Simulation summary

1. Na2Mg2BiP (P4mm): r²SCAN m$_{e}$* 0.20 m_0